| crystal | symmetry | functional | result |
|---|---|---|---|
| SrRhF6 | R-3m, rhombohedral | r2SCAN+D3(BJ) | unit-cell volume (hexagonal axes, Z = 3) 310.4 Å³; volume per atom 12.94 Å³ |
| Ca3Sn2PbHg3O6Cl6 | Cm, monoclinic | DFT (PBEsol) | conventional cell volume (Z = 2) 838.5 Å³; volume per atom 19.96 Å³ |